DFT results

Sr₂BiSb₂ (space group Immm, #71) by r2SCAN+rVV10 → Bi 6s orbital occupancy per atom 1.9, Bi 6s-band center vs. E_F (occupied states) -10.85 eV, Bi 6p orbital occupancy per atom 3.6, Bi 6p-band center vs. E_F (occupied states) -2.42 eV, Sb 5s orbital occupancy per atom 1.8, Sb 5s-band center vs. E_F (occupied states) -8.98 eV
Sr₃FeTa₂O₉ (space group C2/m, #12) by r2SCAN+U → Fe 3d orbital occupancy per atom 6.1, Fe 3d-band center vs. VBM (occupied states) -3.59 eV, Ta 5d orbital occupancy per atom 2.4, Ta 5d-band center vs. VBM (occupied states) -5.96 eV, O 2p orbital occupancy per atom 5.1, O 2p-band center vs. VBM (occupied states) -4.48 eV
Sc3ZnIn (space group Cmcm) by r2SCAN → Sc 3d orbital occupancy per atom 1.9, Sc 3d-band center vs. E_F (occupied states) -1.38 eV, Zn 3d orbital occupancy per atom 10, Zn 3d-band center vs. E_F (occupied states) -7.27 eV, In 5s orbital occupancy per atom 1.3, In 5s-band center vs. E_F (occupied states) -6.11 eV
NiHfTe₂ (space group Cmce, #64) by r2SCAN+rVV10 → Te 5p orbital occupancy per atom 4.3, Te 5p-band center vs. E_F (occupied states) -3.36 eV
Ba2TeI2 (space group P-3m1) by r2SCAN+rVV10 → Ba 5p orbital occupancy per atom 6.0, Ba 5p-band center vs. VBM (occupied states) -12.37 eV, Te 5s orbital occupancy per atom 1.9, Te 5s-band center vs. VBM (occupied states) -8.92 eV, Te 5p orbital occupancy per atom 5.4, Te 5p-band center vs. VBM (occupied states) -0.54 eV
ZnIn₅Ga (space group C2/c, #15) by r2SCAN → Zn 3d orbital occupancy per atom 10, Zn 3d-band center vs. E_F (occupied states) -7.59 eV, In 5s orbital occupancy per atom 1.3, In 5s-band center vs. E_F (occupied states) -4.72 eV, In 5p orbital occupancy per atom 1.8, In 5p-band center vs. E_F (occupied states) -3.63 eV
Rb₂CuAgH₄ (space group Fddd, #70) by r2SCAN → H 1s orbital occupancy per atom 1.5, H 1s-band center vs. VBM (occupied states) -3.50 eV
ZnC₄O₄·2H₂O (space group C2/c, #15) by r2SCAN → O 2p orbital occupancy per atom 4.9, O 2p-band center vs. VBM (occupied states) -3.25 eV
Sc₄RhAl (space group F4̄3m, #216) by r2SCAN → Sc 3d orbital occupancy per atom 1.8, Sc 3d-band center vs. E_F (occupied states) -1.56 eV, Rh 4d orbital occupancy per atom 8.5, Rh 4d-band center vs. E_F (occupied states) -3.02 eV, Al 3p orbital occupancy per atom 2.7, Al 3p-band center vs. E_F (occupied states) -2.44 eV
Cu₂SnTe₄ (space group I4̄2m, #121) by r2SCAN+rVV10 → Cu 3d orbital occupancy per atom 9.7, Cu 3d-band center vs. E_F (occupied states) -2.73 eV, Sn 5s orbital occupancy per atom 1.4, Sn 5s-band center vs. E_F (occupied states) -7.86 eV, Sn 5p orbital occupancy per atom 2.3, Te 5s orbital occupancy per atom 1.8
LiTlZn2Br6 (space group C2/c) by r2SCAN+rVV10 → Tl 6s orbital occupancy per atom 2.0, Tl 6s-band center vs. VBM (occupied states) -3.40 eV, Tl 6p orbital occupancy per atom 0.9, Zn 3d orbital occupancy per atom 10, Zn 3d-band center vs. VBM (occupied states) -6.22 eV, Br 4p orbital occupancy per atom 5.6
Mn₂(PO₄)Cl (space group Pna2₁, #33) by r2SCAN+U → Cl 3p orbital occupancy per atom 5.7, Cl 3p-band center vs. VBM (occupied states) -2.48 eV